Computed values

- zinc-blende BP (F-43m), -1.5% biaxial strain in the (001) plane: PBE mean electronic dielectric constant ε_∞ 9.189, static refractive index n(0) averaged over directions 3.031, birefringence Δn (n_e − n_o) 0.056; vs lab value: unstrained BP (F-43m): refractive index 3 (at 632.8 nm, 298 K, Brewster angle); unstrained BP (zinc-blende, F-43m): electronic permittivity 8.2